The (001) facet of tetragonal Cu3Ir2 [#129] (slab: large) was studied in RPBE, where its adsorption energy of atomic oxygen at the GGA-RPBE level equals 0.71 eV, its DFT-RPBE CO adsorption energy equals -0.87 eV and its difference in adsorption energy (O minus CO) calculated with the RPBE functional equals 1.58 eV.
Within RPBE, the (110) facet of Heusler SnFeCo2 (slab: large) is found to have an adsorption energy of atomic oxygen at the GGA-RPBE level of -0.078 eV.